According to r2SCAN with HSE06 band edges, Br_S in K1 Nb1 S2 [#194] has a number of unpaired electrons (q = +1) of 0.00 and a number of unpaired electrons (q = 0) of 1. According to r2SCAN with HSE06 band edges, In on Cd's site in zinc-blende CdS [F-43m] (in the growth that favours it most) (remark: further charges may be stable) has a formation energy in the +1 charge state with the Fermi level at the valence band maximum of -1.72 eV and a formation energy in the 0 charge state with the Fermi level at the valence band maximum of 0.36 eV. At the r2SCAN meta-GGA level, Pd2 Pt3 Y1 [#191] shows a closest Pt–Pt contact distance of 2.64 angstrom, a shortest Pd–Pt bond length of 2.70 angstrom and a shortest Y–Pd bond length of 3.05 angstrom. According to r2SCAN meta-GGA, Au3 Sn1 Y4 [#25] has a bare intraband plasma frequency ħω_p of 3.10 eV, a smallest principal value of unscreened ħω_p of 1.43 eV, a lowest-energy plasmon of 12.80 eV, a −ε′/ε″ (633 nm) of 0.25, a solar absorptance of an opaque sample of 44 % and a visible light transmittance of a 10 nm film of 36 %. At the r2SCAN+rVV10 level, In1 Se4 Sn1 Zn1 [#74] shows an absolute value of the nuclear quadrupole coupling constant of indium of 31.0 MHz, a max. NQR freq. (In) of 5.11 MHz, a main component V_zz of the EFG tensor at Sn of 0.95 ×10²¹ V/m² and a Sn-site field-gradient asymmetry parameter of 0.44. According to HSE06 + SOC, electrons in the conduction band of rhombohedral Bi [#166] has a highest power factor normalised by the relaxation time at 300 K of 15 ×10¹⁰ W/(m K² s), a highest power factor normalised by the relaxation time at 600 K of 76 ×10¹⁰ W/(m K² s) and a highest power factor normalised by the relaxation time at 900 K of 170 ×10¹⁰ W/(m K² s). According to r2SCAN meta-GGA, Mg3Pt2Au [P4/mmm] has a R(450 nm) of 68 %, a R(550 nm) of 70 %, a R(633 nm) of 73 % and a R(650 nm) of 73 %. According to r2SCAN with HSE06 band edges, interstitial Al in Ca3AlN3 [P21/c] (in the growth that favours it most) has a formation energy ΔE_f with the Fermi level at the center of the bandgap of 3.72 eV. At the r2SCAN meta-GGA level, Ag2 F12 Sr5 [#12] shows an energy offset between the first and second valence bands of 0.00 eV. According to r2SCAN+D3(BJ)-ATM, the (100) surface of Fr2TaOCl5 [I4mm] (14.2 Å film) (remark: doubtful: it includes the strain energy of another functional's geometry) has a surface energy of 0.1 J/m2. According to r2SCAN with HSE06 band edges, O_S in Ge1 S2 [#122] (remark: further charges may be stable) has an E(+1/0) - E_VBM of 0.11 eV and an E_CBM - E(+1/0) of 3.59 eV. According to r2SCAN meta-GGA, Ba2 Gd1 O4 [#139] has a d ln M/d ln V of 0.24 and a bulk modulus −V(∂P/∂V) of 86.7 GPa. At the r2SCAN meta-GGA level, Ge1 Mg2 Ni1 [#194] shows a plasma frequency of 4.71 eV, a root mean square (RMS) electron velocity on the Fermi surface of 6.08 ×10⁵ m/s, a ρλ of 15.4 ×10⁻¹⁶ Ω m², a smallest intraband plasma frequency of 3.22 eV, a highest plasma frequency ω_p in any direction of 5.30 eV and a ρ_0λ along the best axis of 13.3 ×10⁻¹⁶ Ω m². According to r2SCAN meta-GGA, Ba1 O8 P2 Si1 [#166] has an E above hull of 106 meV/atom, a cohesive energy E_c of 5.74 eV atom⁻¹ and a calculated density of 3.80 g/cm³. At the r2SCAN meta-GGA level, KIO2F2 [Pca21] shows a main component V_zz of the EFG tensor at K of 1.30 ×10²¹ V/m², a K-site field-gradient asymmetry parameter of 0.41, an absolute value of the nuclear quadrupole coupling constant of potassium of 1.90 MHz, a max. NQR freq. (K) of 0.976 MHz, a main component V_zz of the EFG tensor at I of -68.2 ×10²¹ V/m² and an I-site field-gradient asymmetry parameter of 0.89. According to HSE06 hybrid DFT, the Ta_Zr–Ge_Zr pair in monoclinic ZrO₂ has a complex binding energy (Fermi level at the host's own trapped hole's level, positive if bound) of -0.07 eV, a complex binding energy (Fermi energy at mid-gap, positive if bound) of 0.20 eV and a complex binding energy (neutral pair from neutral constituents, positive if bound) of 0.92 eV. At the r2SCAN meta-GGA level, Ag2 Br1 [#63] shows a lowest plasma energy ħω_p over all polarisations of 0.89 eV, a ratio of the second-largest to the largest principal plasma energy of 0.24, a solar absorptance of a flat surface of 67 %, a visible light transmittance of a film 10 nm thick of 60 %, a −ε′/ε″ (633 nm) of 0.00 and a power reflection coefficient at 633 nm of 27 %. According to r2SCAN meta-GGA, Rh1 Sc6 Se2 [#189] has a net magnetization of 0.1 μB per atom. According to r2SCAN+rVV10 with HSE06 band edges, InGaO₃(0001) (P6₃/mmc) on Li₂Se(110) (Fm3̄m) has a ΔE_v (film relative to the substrate) of -2.72 eV and a ΔE_c (film relative to the substrate) of -3.10 eV. According to r2SCAN + SOC, Fe2 Mn1 Rh1 [#119] has a net spin magnetization of 0.52 T. According to HSE06 hybrid DFT, K2CdSnTe2Se2 [Fmm2] has a calculated minimum direct energy gap of 2.29 eV, a calculated fundamental gap including spin–orbit effects of 1.99 eV, a calculated density of 4.57 g/cm³ and an energy relative to competing phases of 13 meV/atom. According to r2SCAN meta-GGA, HfMn4Ga [F-43m] (remark: metallic, and in good metals electrons carry most of the heat) has a Pugh's ductility index (B/G) of 1.22, a longitudinal wave speed c_L of 4.37 km s⁻¹, a speed of sound (transverse waves) of 2.73 km s⁻¹, a v_m of 3.01 km s⁻¹, a Debye characteristic temperature of 369 K and a lower limit of lattice thermal conductivity of 0.93 W/mK. At the r2SCAN with HSE06 band edges level, Zrᵢ in O24 Ti7 Zr5 [#7] (remark: further charges may be stable) shows an E_CBM - E(+4/+3) of 1.20 eV, an E(+3/+2) - E_VBM of 4.03 eV and an E_CBM - E(+3/+2) of 0.81 eV. At the r2SCAN meta-GGA level, Mn1 Nb1 Ru1 Ti1 [#99] shows an interband contribution to ε_2 at 0.5 eV of 52, an interband contribution to ε_2 at 0.75 eV of 19, an interband contribution to ε_2 at 1 eV of 18, an interband contribution to ε_2 at 1.25 eV of 25, an interband contribution to ε_2 at 1.5 eV of 29 and an interband contribution to ε_2 at 2 eV of 36. At the r2SCAN meta-GGA level, Al1 Pt1 Zr4 [#97] shows an enthalpy of formation of -0.6 eV atom⁻¹. At the GGA-PBEsol level, Ti4CN3 [P2/c] shows a plasma frequency of 5.5 eV, a v_F,rms of 0.55 ×10⁶ m/s, an ω_log of 41 meV, a coupling-weighted RMS phonon energy of 49 meV, an Eliashberg function moment 2∫ω α²F(ω) dω of 1200 meV² and a phonon energy ħω where cumulative λ(ω) reaches λ/2 of 39 meV. At the GGA-PBEsol level, neutral V_Ti in C1 Hf1 Mg1 Ti2 [#123] (30 atoms per supercell) shows a density of states within about 0.4 eV of the Fermi energy of 0.724 states/eV per atom. According to r2SCAN meta-GGA, the Al1 F3 (010) surface [#63] has a surface energy of 0.9 J/m2. At the r2SCAN meta-GGA level, Co1 Fe4 Pd15 [#123] shows a plasma frequency of 5.34 eV, a root mean square (RMS) electron velocity on the Fermi surface of 5.37 ×10⁵ m/s, a ρλ of 12.5 ×10⁻¹⁶ Ω m², a smallest intraband plasma frequency of 5.29 eV, a highest plasma frequency ω_p in any direction of 5.37 eV and a ρ_0λ along the best axis of 11.8 ×10⁻¹⁶ Ω m². According to r2SCAN+rVV10, Ca2 N1 Sr1 Zn1 [#123] has a reflectance trough wavelength of 620 nm and a reflectance at the dip of 22 %. At the r2SCAN meta-GGA level, a (100)-oriented slab of Co2 Ni1 W1 (~9 Å slab cut parallel to {110} of the tetragonal parent structure, with Ir occupying the outermost Co sites) shows a density of states within about 0.2 eV of the Fermi energy of 0.884 states/eV per atom. According to rev-vdW-DF2, Pb2 Se1 Sn2 Te3 [#160] (under biaxial strain of +0.5% in the (0001) plane) has a ΔE vs. the undeformed cell of 0.290 meV/atom and an average in-plane stress (tensile positive) of 0.308 GPa.